DFT results

Compound  Space group  Functional  Result
monoclinic Ca$_{5}$B$_{3}$O$_{9}$F  Cm  r2SCAN meta-GGA  magnetic moment 0.00 μB per atom
rhombohedral WSrBa$_{2}$O$_{6}$  R-3  DD-r²SCANH with spin-orbit coupling  calculated band gap 5.43 eV